Calculated properties

Compound	Functional	Result
trigonal SiO$_{2}$ (10-10)/monoclinic Lu$_{2}$WO$_{6}$ (101) stack	r2SCAN+rVV10	shortest film–substrate distance 1.62 angstrom
β′-NbRu (111)/tetragonal TmOI (001) stack	r2SCAN+rVV10	shortest film–substrate distance 2.72 angstrom; dipole potential step across the interface 1.05 eV